{"formula": "Fe₄CoSi₂", "sg": "#166", "xc": "BEEF-vdW", "remark": "another spin order may be lower", "net moment [μB/formula unit]": 8.01}
{"formula": "NaDy₂NbO₆", "sg": "#14", "xc": "r²SCAN+rVV10", "remark": "4f moments left out", "magnetic moment [μB/formula unit]": 0.00}